RbDyMgTe3 (Cmcm); r2SCAN+rVV10; hole effective mass along a 0.24 m_e; effective hole mass along the crystallographic c axis 1.5 m_e; effective hole mass parallel to b 2.0 m_e
tetragonal LaCuAl5 (P4/mmm, #123); r²SCAN; reflectivity (450 nm) 63 %; reflectivity (550 nm) 65 %; reflectivity (633 nm) 59 %; reflectivity (650 nm) 58 %
rhombohedral Tl3ZrSb3S8 (R-3m, #166); r2SCAN+rVV10 shifted to the HSE06 gap; refractive index perpendicular to the c axis at 589 nm 5.25; n_c(589 nm) 4.10
tetragonal VAu4 (I4/m, #87), magnetic ordering: UUD; r²SCAN (remark: doubtful); energy relative to the ferromagnetically initialized solution -83.85 meV per V atom
rhombohedral Ba2RhZn (R3m, #160); r2SCAN+rVV10; reflection dip wavelength λ_dip 570 nm; R_min at the reflectivity dip 43 %
rhombohedral Li3BiS3 (R-3, #148); r²SCAN; ab-plane effective electron mass 1.1 m_e; electron effective mass m_e* along the c direction 0.60 m_e
tetragonal Cu2HgSiS4 (I-42m, #121), n-type carriers; r2SCAN+SOC (remark: The undoped crystal's own electrons and holes change the coefficient by 10 μV/K or more up to 10¹⁸ per cm³ at 900 K, and the second set's often at heavier doping and lower temperature too. Those values hang on the gap, and on giving electrons and holes the same relaxation time. r2SCAN usually makes a gap too narrow. HSE06 gives these bands a gap of 1.56 eV); maximum power factor divided by relaxation time at 300 K with a Seebeck coefficient magnitude of at least 100 μV/K 1.7 ×10¹⁰ W/(m K² s); maximum power factor divided by relaxation time at 600 K with a Seebeck coefficient magnitude of at least 100 μV/K 7.3 ×10¹⁰ W/(m K² s)
LiRh2Ge (Fm-3m); r²SCAN; per-atom electron population of the occupied Rh(4d) states 8.5; occupied Rh 4d band center relative to the Fermi level -2.46 eV; per-atom electron population of the occupied Ge(4s) states 1.3; occupied Ge 4s band center relative to the Fermi level -9.64 eV; per-atom electron population of the occupied Ge(4p) states 2.8; occupied Ge 4p band center relative to the Fermi level -4.17 eV
monoclinic Cs3Gd(PO4)2 (P21, #4); r²SCAN; Pugh's ratio B/G 2.41; longitudinal sound velocity v_L 3.69 km/s; transverse sound velocity 1.90 km/s; v_m 2.13 km/s; θ_D 236 K; minimum phonon thermal conductivity 0.58 W/mK
orthorhombic Y2Rh5Zn5 (Pmmm, #47); r²SCAN; per-atom electron population of the occupied Y(4d) states 2.1; occupied Y 4d band center relative to the Fermi level -2.51 eV; per-atom electron population of the occupied Rh(4d) states 8.6; occupied Rh 4d band center relative to the Fermi level -2.21 eV; per-atom electron population of the occupied Zn(3d) states 9.9; occupied Zn 3d band center relative to the Fermi level -7.27 eV
rhombohedral ZrTeHI (R3m, #160), two-dimensional structure, 2 ML; r²SCAN (remark: doubtful); surface ionization potential 3.44 eV
cubic ScRhNi4 (F-43m, #216), Cu-on-Ni substitution, 1 in every 16 substituted; r²SCAN; D(E) averaged from about 0.4 eV below to about 0.4 eV above E_F 1.099 states/eV per atom; spin polarization near E_F -57.32 %; net spin magnetic moment per cell 9.771 μ_B; max. atomic spin moment m_s 0.633 μ_B
rhombohedral Ca2CdSeO6 (R-3, #148); r²SCAN; volume per atom 12.0 Å³ per atom
hexagonal NaC3O3N3H3Cl (P63/mmc, #194); r²SCAN; size of the N NMR quadrupolar coupling C_Q 3.26 MHz; highest ν_NQR(N) 2.87 MHz; principal component of the electric field gradient at the hydrogen site 2.60 ×10²¹ V/m²; EFG asymmetry parameter η at the H site 0.19; size of the H NMR quadrupolar coupling C_Q 0.179 MHz; highest ν_NQR(H) 0.143 MHz
monoclinic aluminum orthovanadate (AlVO4) (P2/c, #13); r²SCAN; per-atom electron population of the occupied Al(3p) states 0.6; barycentre of the filled part of the Al 3p band referenced to the valence band edge E_v -4.50 eV; per-atom electron population of the occupied V(3d) states 2.8; barycentre of the filled part of the V 3d band referenced to the valence band edge E_v -3.92 eV; per-atom electron population of the occupied O(2p) states 4.9; barycentre of the filled part of the O 2p band referenced to the valence band edge E_v -3.01 eV
triclinic C18H20CoN4O6 (P-1, #2); r2SCAN+rVV10; shear modulus G 7.8 GPa; modulus of elasticity 21.1 GPa; Poisson's ratio 0.35; volumetric mass density 1.71 g/cm3; bulk modulus under hydrostatic loading 21.4 GPa; universal anisotropic index 4.3